First-principles data

Formula  Space group  System  Functional  Remark  Result  observed
amorphous Hf85Si10Ta5 oxide  -  -  r²SCAN+rVV10  a learned potential made the glass; this method failed its lab check; its conductivities tend to be low  Allen-Feldman thermal conductivity (600 K) 0.961 W/(m K)  -
HfTaC2  P4/mmm  -  r2SCAN  -  density 13.59 g/cm³; energy above competing phases 27 meV/atom; cohesive energy 8.29 eV/atom; states at Fermi level 0.26 per eV per atom  Ta0.5Hf0.5C (alloy, rock salt, Fm-3m): density 13.6 g/cm³ (X-ray diffraction)
Mg4Pd2PtAu  R-3m  -  r2SCAN  -  shear modulus 27.0 GPa; Young's modulus 74.9 GPa; Poisson ratio 0.38; density 9.07 g/cm³; hydrostatic bulk modulus 108 GPa; universal anisotropy index 11  -
orthorhombic tritantalum pentanitride  -  Ta 4f7/2  HSE06  -  binding energy from the valence band top 23.16 eV  -
Zr3CoGe3  C2/m  -  r2SCAN  -  electrons per atom (filled shells, Ge 4p) 3.0; band centre from the Fermi level (filled shells, Ge 4p) -3.44 eV  -
RuI3Br  P21/m  -  r²SCAN+rVV10  -  electron density of states mass 1.8 m_e; effective density of conduction states at 300 K 5.8e+19 per cm³; distance to the next conduction band of its spin 0.00 eV; hole mass 2.0 m_e; hole density of states mass 3.2 m_e; effective density of valence states at 300 K 1.4e+20 per cm³  -
wurtzite indium(III) nitride  -  +3% shear deformation between [1-100] and [0001]  PET-OMAD-S (machine-learned potential)  -  lowest optical phonon at the zone centre (negative if imaginary) 79.96 cm⁻¹  -
CsK2CoO2  I4/mmm  -  r2SCAN  -  electrons per atom (filled shells, O 2p) 5.2; band centre from the valence band top (filled shells, O 2p) -3.53 eV  -
Cu6SnWSe8  F-43m  -  r2SCAN  -  highest phonon frequency 288 cm-1; mean phonon frequency 150 cm-1; Debye temperature of the mean phonon frequency 287 K; widest phonon gap 25 cm-1; zero point energy 27.9 meV/atom; isochoric specific heat at 298 K 0.288 J/(g K)  -
Pb2SnS3  Immm  started as Imm2  LDA  -  bulk modulus 65 GPa  -
Cs3KAs2O5  Cm  -  r2SCAN  -  field gradient Vzz (K) 5.86 ×10²¹ V/m²; field gradient's asymmetry (K) 0.05; quadrupole coupling size (K) 8.54 MHz; highest NQR line (K) 4.27 MHz  -
BeZn3TeS3  Imm2  Cm order with 42% unlike pairs  r2SCAN  -  onset of strong absorption (10 per μm) 3.735 eV; reflectance at 589 nm 20.31 %; refractive index at 589 nm 2.641; extinction coefficient at 589 nm 0.017; refractive index at 193 nm 2.506; extinction coefficient at 193 nm 2.428  -